First-principles data

| Compound | Symmetry | Functional | Result |
|---|---|---|---|
| Ru2BaO6 | No. 55 | HSE | theoretical energy gap 1.68 eV |
| AlGaCuMg3Y3 | No. 174 | r²SCAN | ⟨V_Bader⟩(Y) 18.4 Å3; ⟨V_Bader⟩(Mg) 8.7 Å3; ⟨V_Bader⟩(Cu) 41.3 Å3; ⟨V_Bader⟩(Ga) 38.5 Å3; ⟨V_Bader⟩(Al) 41.0 Å3 |